Simulation summary

Zr6PtSb2 (#189)
functional: DFT (r2SCAN)
plasma frequency along the a axis: 1.8 eV
plasma energy along the c axis: 5.0 eV

HfTi2As (#63)
functional: DFT (r2SCAN)
Hf 5d partial density of states at the Fermi level per eV per Hf atom: 0.47
Ti 3d partial density of states at the Fermi level per eV per Ti atom: 0.83
As 4s partial density of states at the Fermi level per eV per As atom: 0.011
As 4p partial density of states at the Fermi level per eV per As atom: 0.039

PbZn4Te2Se3 (Cm), on the lattice of PbCd4Te2Se3
functional: hybrid DFT (HSE06)
theoretical minimum direct band gap: 1.994 eV

MnFe3 (#221)
functional: DFT-PBEsol
remark: doubtful
net spin moment: 0.00 μB/atom